Simulation summary

We ran r2SCAN+rVV10 on Ca8Bi5Sb [I-4, #82] and found that its energy above the hull (EAH) is 5 meV/atom, its cohesive energy (E_coh) is 3.43 eV per atom, its electronic density of states at the Fermi level N(EF) is 0.68 per eV per atom, its band-structure Sommerfeld coefficient γ_band is 22.5 mJ/(mol K²), its D_calc is 5.64 g/cc and its ΔHf (incl. SOC) is -1.071 eV per atom.

When Zr6PdTe2 [P-62m] is calculated with r2SCAN, the energy above the hull (EAH) is 0.0 meV/atom, the cohesive energy (E_coh) is 5.43 eV per atom, the electronic density of states at the Fermi level N(EF) is 0.50 per eV per atom, the band-structure Sommerfeld coefficient γ_band is 10.53 mJ/(mol K²), the D_calc is 7.66 g/cc and the ΔHf (incl. SOC) is -0.673 eV per atom.

When Hf3AlC2 MAX phase is calculated with r2SCAN, the energy above the hull (EAH) is 0.0 meV/atom, the cohesive energy (E_coh) is 7.22 eV per atom, the electronic density of states at the Fermi level N(EF) is 0.22 per eV per atom, the band-structure Sommerfeld coefficient γ_band is 3.12 mJ/(mol K²), the D_calc is 10.65 g/cc and the ΔHf (incl. SOC) is -0.900 eV per atom. In the lab, it shows a density of 10.65 g/cm³ (theoretical density from lattice parameters).

We ran r2SCAN on SrRh3Ga2 [P6/mmm, #191] and found that its energy above the hull (EAH) is 0.0 meV/atom, its cohesive energy (E_coh) is 4.67 eV per atom, its electronic density of states at the Fermi level N(EF) is 0.44 per eV per atom, its band-structure Sommerfeld coefficient γ_band is 6.18 mJ/(mol K²) and its D_calc is 8.40 g/cc.

When LaMg3Rh [P21/m, #11] is calculated with r2SCAN, the energy above the hull (EAH) is 24 meV/atom, the cohesive energy (E_coh) is 3.27 eV per atom, the electronic density of states at the Fermi level N(EF) is 0.45 per eV per atom, the band-structure Sommerfeld coefficient γ_band is 5.35 mJ/(mol K²) and the D_calc is 4.48 g/cc.

We ran r2SCAN on NaCl-type yttrium monosulfide (YS) and found that its energy above the hull (EAH) is 0.0 meV/atom, its cohesive energy (E_coh) is 5.80 eV per atom, its electronic density of states at the Fermi level N(EF) is 0.45 per eV per atom, its band-structure Sommerfeld coefficient γ_band is 2.12 mJ/(mol K²) and its D_calc is 4.76 g/cc. As measured, it has a Sommerfeld coefficient of 3 mJ/(mol K²) (single crystal, low-temperature specific heat) and a density of 4.92 g/cm³ (cubic).

When NaPu5Br12 [C2/m, #12] is calculated with r2SCAN+rVV10, the energy above the hull (EAH) is 37 meV/atom, the cohesive energy (E_coh) is 3.91 eV per atom, the electronic density of states at the Fermi level N(EF) is 0.66 per eV per atom, the band-structure Sommerfeld coefficient γ_band is 27.9 mJ/(mol K²), the D_calc is 6.02 g/cc and the ΔHf (incl. SOC) is -1.752 eV per atom.

We ran r2SCAN on Rh13Ir3 [Amm2, #38] and found that its energy above the hull (EAH) is 54 meV/atom, its cohesive energy (E_coh) is 5.72 eV per atom, its electronic density of states at the Fermi level N(EF) is 1.40 per eV per atom, its band-structure Sommerfeld coefficient γ_band is 52.6 mJ/(mol K²), its D_calc is 14.34 g/cc and its ΔHf (incl. SOC) is 0.031 eV per atom.

When Mg3AuAl3Si2 [P-62m, #189] is calculated with r2SCAN, the energy above the hull (EAH) is 7 meV/atom, the cohesive energy (E_coh) is 3.44 eV per atom, the electronic density of states at the Fermi level N(EF) is 0.21 per eV per atom, the band-structure Sommerfeld coefficient γ_band is 4.41 mJ/(mol K²), the D_calc is 4.29 g/cc and the ΔHf (incl. SOC) is -0.269 eV per atom.

We ran r2SCAN on Hf4PtAl [I422, #97] and found that its energy above the hull (EAH) is 56 meV/atom, its cohesive energy (E_coh) is 6.33 eV per atom, its electronic density of states at the Fermi level N(EF) is 0.92 per eV per atom, its band-structure Sommerfeld coefficient γ_band is 12.96 mJ/(mol K²), its D_calc is 13.09 g/cc and its ΔHf (incl. SOC) is -0.554 eV per atom.

When U3Fe2C5 [I4/mmm] is calculated with r2SCAN, the energy above the hull (EAH) is 43 meV/atom, the cohesive energy (E_coh) is 6.54 eV per atom, the electronic density of states at the Fermi level N(EF) is 0.90 per eV per atom, the band-structure Sommerfeld coefficient γ_band is 21.2 mJ/(mol K²), the D_calc is 11.82 g/cc and the ΔHf (incl. SOC) is -0.215 eV per atom.

We ran r2SCAN on Er6Zn23Ge [Fm-3m, #225] and found that its energy above the hull (EAH) is 3 meV/atom, its electronic density of states at the Fermi level N(EF) is 0.35 per eV per atom, its band-structure Sommerfeld coefficient γ_band is 24.6 mJ/(mol K²) and its D_calc is 8.55 g/cc.

When Rb2InCrI6 [I4/m, #87] is calculated with r2SCAN+U+rVV10, the energy above the hull (EAH) is 45 meV/atom, the electronic density of states at the Fermi level N(EF) is 0.10 per eV per atom, the band-structure Sommerfeld coefficient γ_band is 2.3 mJ/(mol K²), the D_calc is 4.62 g/cc and the ΔHf (incl. SOC) is -0.990 eV per atom.

We ran r2SCAN on VMo2 [I4/mmm, #139] and found that its energy above the hull (EAH) is 0.0 meV/atom, its cohesive energy (E_coh) is 5.44 eV per atom, its electronic density of states at the Fermi level N(EF) is 0.48 per eV per atom, its band-structure Sommerfeld coefficient γ_band is 3.42 mJ/(mol K²) and its D_calc is 9.11 g/cc.

We ran r2SCAN on Ti2FeRu3Rh2B2 [P2/m, #10] and found that its energy above the hull (EAH) is 16 meV/atom, its cohesive energy (E_coh) is 6.22 eV per atom, its electronic density of states at the Fermi level N(EF) is 0.35 per eV per atom, its band-structure Sommerfeld coefficient γ_band is 8.2 mJ/(mol K²) and its D_calc is 9.11 g/cc.

We ran r2SCAN on Y2Ni4RuGe3 [P-4m2, #115] and found that its energy above the hull (EAH) is 52 meV/atom, its cohesive energy (E_coh) is 5.06 eV per atom, its electronic density of states at the Fermi level N(EF) is 0.56 per eV per atom, its band-structure Sommerfeld coefficient γ_band is 13.2 mJ/(mol K²) and its D_calc is 7.70 g/cc.

When La3Ni2Ru4 [P-1, #2] is calculated with r2SCAN, the energy above the hull (EAH) is 4 meV/atom, the cohesive energy (E_coh) is 5.35 eV per atom, the electronic density of states at the Fermi level N(EF) is 0.69 per eV per atom, the band-structure Sommerfeld coefficient γ_band is 14.58 mJ/(mol K²) and the D_calc is 9.62 g/cc.

When Al3C [R-3m, #166] is calculated with r2SCAN, the energy above the hull (EAH) is 119 meV/atom, the cohesive energy (E_coh) is 4.61 eV per atom, the electronic density of states at the Fermi level N(EF) is 0.25 per eV per atom, the band-structure Sommerfeld coefficient γ_band is 2.32 mJ/(mol K²) and the D_calc is 2.89 g/cc.

When CaTaGe3 [P63/mmc, #194] is calculated with r2SCAN, the energy above the hull (EAH) is 81 meV/atom, the cohesive energy (E_coh) is 4.72 eV per atom, the electronic density of states at the Fermi level N(EF) is 0.23 per eV per atom, the band-structure Sommerfeld coefficient γ_band is 2.70 mJ/(mol K²), the D_calc is 7.19 g/cc and the ΔHf (incl. SOC) is -0.390 eV per atom.

We ran r2SCAN on NpPuS3 [Pnma, #62] and found that its energy above the hull (EAH) is 0.0 meV/atom, its cohesive energy (E_coh) is 5.47 eV per atom, its electronic density of states at the Fermi level N(EF) is 0.06 per eV per atom, its band-structure Sommerfeld coefficient γ_band is 0.70 mJ/(mol K²), its D_calc is 8.33 g/cc and its ΔHf (incl. SOC) is -2.121 eV per atom.

We ran r2SCAN on Ca2CeNbN4 [P2/m, #10] and found that its energy above the hull (EAH) is 71 meV/atom, its cohesive energy (E_coh) is 5.63 eV per atom, its electronic density of states at the Fermi level N(EF) is 0.41 per eV per atom, its band-structure Sommerfeld coefficient γ_band is 7.68 mJ/(mol K²) and its D_calc is 5.57 g/cc.

We ran r2SCAN on Cu3NiTi8S16 [R3m, #160] and found that its energy above the hull (EAH) is 0.0 meV/atom, its cohesive energy (E_coh) is 4.96 eV per atom, its electronic density of states at the Fermi level N(EF) is 0.49 per eV per atom, its band-structure Sommerfeld coefficient γ_band is 32.5 mJ/(mol K²) and its D_calc is 3.86 g/cc.

When Pd4AuSb [C2/m, #12] is calculated with r2SCAN, the energy above the hull (EAH) is 50 meV/atom, the cohesive energy (E_coh) is 4.00 eV per atom, the electronic density of states at the Fermi level N(EF) is 0.45 per eV per atom, the band-structure Sommerfeld coefficient γ_band is 6.30 mJ/(mol K²), the D_calc is 12.68 g/cc and the ΔHf (incl. SOC) is -0.270 eV per atom.

We ran r2SCAN on Ag2Au4Ga3 [Cmce, #64] and found that its energy above the hull (EAH) is 58 meV/atom, its cohesive energy (E_coh) is 3.21 eV per atom, its electronic density of states at the Fermi level N(EF) is 0.32 per eV per atom, its band-structure Sommerfeld coefficient γ_band is 6.84 mJ/(mol K²), its D_calc is 12.34 g/cc and its ΔHf (incl. SOC) is -0.122 eV per atom.